First-principles data

aluminum monoselenide (P6₃/mmc); HSE06 with spin–orbit coupling; intrinsic Seebeck coefficient along the a axis at 900 K -801 μV/K